* monoclinic Nb$_{3}$NiSi$_{3}$ (No. 12): r2SCAN conventional cell volume 406.6 Å³, number of formula units Z 4
* Mg2GeSnN4 (Pc): PBE+D3(BJ) conventional cell volume 207.2 Å³, number of formula units Z 2
* tetragonal Sr$_{3}$LaAgMn$_{2}$O$_{9}$ (No. 107): r2SCAN+U conventional cell volume (32 atoms) 421.4 Å³
* orthorhombic TiMoN (No. 65): PET-OMat-S (machine-learned potential) conventional cell volume 147.8 Å³, number of formula units Z 4
* orthorhombic Ba$_{2}$Pd$_{3}$P$_{3}$ (No. 71): r2SCAN conventional cell volume (Z = 4) 665.0 Å³, volume per atom 20.78 Å³
* LaEu2O4Br (R-3m): r2SCAN conventional cell volume (hexagonal axes, 24 atoms) 438.0 Å³
* monoclinic GaAl$_{3}$Sb$_{4}$ (No. 8): r2SCAN conventional cell volume 470.4 Å³, number of formula units Z 2
* RuAgO4 (P-1): PBEsol conventional cell volume 146.5 Å³, number of atoms in the cell 12
* triclinic Cs$_{2}$SnPbSe$_{6}$ (No. 1): PBEsol conventional cell volume 350.2 Å³, number of atoms in the cell 10
* NiAs-type titanium arsenide (No. 194): PBEsol conventional cell volume (Z = 2) 68.59 Å³
* triclinic RbTeS$_{2}$ (No. 1): optB88-vdW conventional cell volume 265.0 Å³, number of formula units Z 2, volume per atom 33.12 Å³
* Ti4TaNbP2 (Amm2): N12 conventional cell volume 238.2 Å³, number of formula units Z 2